DFT results

According to r²SCAN, a nanosheet of CaPS$_3$ has a cell parameter a of 6.529 Å and a thickness between the outermost atoms of 3.342 Å.
According to r²SCAN, Au substituting for Rh in TaNbMoRh in No. 216 (1 in 8) has a cell parameter a of 6.397 Å, a ⟨d$_{NN}$⟩ (dopant site, 8-fold coordination) of 2.813 Å and a ΔV$_{atom}$/V$_{atom}$ of 0.744 %.